Computed values

Within r2SCAN+rVV10 with HSE06 band edges, F-43m InSb(100) on Cmce Ta3I7(001) is found to have a valence offset (film less substrate) of 1.09 eV and a conduction offset (film less substrate) of -0.06 eV.

Within r2SCAN+rVV10 with HSE06 band edges, monoclinic Y2SiO5(11-1) on a hexagonal LiO(10-10) substrate is found to have a valence offset (film less substrate) of -0.93 eV and a conduction offset (film less substrate) of 1.26 eV.